| Crystal | Space group | Theory | Result |
|---|---|---|---|
| LaNdMn2As2Te2 | Pmm2, No. 25 | r2SCAN+rVV10 | volume of the unit cell (Z = 1) 215.5 Å³ |
| V2Fe | P-3m1, No. 164 | MACE-MPA-0 (machine-learned potential) | volume of the unit cell 74.14 Å³; number of formula units Z 2 |
| Ga3AlPBiAs2 | Pm, No. 6 | r²SCAN | volume of the unit cell 193.1 Å³; number of formula units Z 1 |
| NaNO2 | Imm2 | LDA | volume of the unit cell 96.73 Å³; number of formula units Z 2 |
| Ti2Pt3 | Immm, No. 71 | GGA-PBEsol | volume of the unit cell 150.2 Å³; number of atoms in the cell 10 |
| Rb4NaAgLi2Te4 | I-42m, No. 121 | LDA | volume of the unit cell (Z = 2) 742.9 Å³ |
| Ti3Ta2Re4Pd | P4/mmm, No. 123 | r²SCAN | volume of the unit cell 311.4 Å³; number of atoms in the cell 20; volume per atom 15.57 Å³ |
| PbNiPt2O6 | Cmmm, No. 65 | r²SCAN | volume of the unit cell 241.0 Å³; number of atoms in the cell 20 |
| Ag2BeSiO4 | Pc | r²SCAN | volume of the unit cell (Z = 2) 179.2 Å³ |
| V2W3O14 | P21/m, No. 11 | r2SCAN+U | volume of the unit cell 995.6 Å³; number of formula units Z 4; volume per atom 13.10 Å³ |
| CrC | Fm-3m, No. 225 | GGA-PBEsol | volume of the unit cell (8 atoms) 65.51 Å³ |
| K4Na2PBi | P-6m2 | r²SCAN | volume of the unit cell (8 atoms) 279.0 Å³ |
| TaNbAsP | Imm2, No. 44 | optPBE-vdW | volume of the unit cell 136.1 Å³; number of formula units Z 2 |
| InGa3Sb3As | P3m1, No. 156 | AM05 | volume of the unit cell (8 atoms) 233.0 Å³; volume per atom 29.12 Å³ |
| Pd3In | Pm-3m | GGA-PBEsol | volume of the unit cell (4 atoms) 62.57 Å³ |
| ThB4 | P4/mbm | GGA-PBE | volume of the unit cell (20 atoms) 216.6 Å³; volume per atom 10.83 Å³ |
| Rb3Pm(BO3)2 | P-3m1 | r²SCAN | volume of the unit cell 200.6 Å³; number of formula units Z 1 |
| Sc2Cu11AuIn2 | I4/mmm | GGA-PBEsol | volume of the unit cell 449.1 Å³; number of atoms in the cell 32 |
| HfZrTi2S8 | Pm | CHGNet 0.3.0 (machine-learned potential) | volume of the unit cell 230.2 Å³; number of formula units Z 1 |
| TaNO | C2/m, No. 12 | PET-MAD-S 1.6+D3(BJ) (machine-learned potential) | volume of the unit cell 320.0 Å³; number of formula units Z 8 |
| Co2InP | Pmmn, No. 59 | r²SCAN | volume of the unit cell 110.7 Å³; number of atoms in the cell 8; volume per atom 13.84 Å³ |
| Fe2P-type Pt2Ge | - | GGA-PBE | volume of the unit cell (9 atoms) 142.7 Å³ |
| InCu2Sn | P-6m2, No. 187 | PET-OMat-S (machine-learned potential) | volume of the unit cell 76.81 Å³; number of atoms in the cell 4 |
| ZrW2TiC4 | C2/m, No. 12 | BLYP | volume of the unit cell 183.2 Å³; number of formula units Z 2 |